Simulation summary

Task: estimate the r2SCAN result for AlB2-type yttrium disilicide.
Answer: spin polarization of the current (negative for minority spin) 0.00 %, lowest plasma frequency ωp along any direction 5.37 eV, highest Drude plasma frequency along any direction 7.85 eV, ρλ figure of merit 8.1 10⁻¹⁶ Ω m², (ρλ)_min (best transport axis) 6.9 10⁻¹⁶ Ω m² and worst-axis ρλ product 12.7 10⁻¹⁶ Ω m²

Q: What does r2SCAN give for Ti3NiZn2 (P4mm)?
A: The spin polarization of the current (negative for minority spin) is 0.00 %, the lowest plasma frequency ωp along any direction is 1.08 eV, the highest Drude plasma frequency along any direction is 2.67 eV, the ρλ figure of merit is 23.5 10⁻¹⁶ Ω m², the (ρλ)_min (best transport axis) is 17.3 10⁻¹⁶ Ω m² and the worst-axis ρλ product is 80.4 10⁻¹⁶ Ω m².

Q: What does r2SCAN give for AlCo4Ge3 (R3, No. 146)?
A: The spin polarization of the current (negative for minority spin) is 100 %, the lowest plasma frequency ωp along any direction is 2.60 eV, the highest Drude plasma frequency along any direction is 2.87 eV, the ρλ figure of merit is 31.0 10⁻¹⁶ Ω m², the (ρλ)_min (best transport axis) is 25.8 10⁻¹⁶ Ω m² and the worst-axis ρλ product is 34.4 10⁻¹⁶ Ω m².

Task: estimate the r2SCAN result for Al4CoCu3 (P4/mmm, No. 123).
Answer: spin polarization of the current (negative for minority spin) 0.00 %, lowest plasma frequency ωp along any direction 3.06 eV, highest Drude plasma frequency along any direction 5.90 eV, ρλ figure of merit 17.4 10⁻¹⁶ Ω m², (ρλ)_min (best transport axis) 13.7 10⁻¹⁶ Ω m² and worst-axis ρλ product 38.1 10⁻¹⁶ Ω m²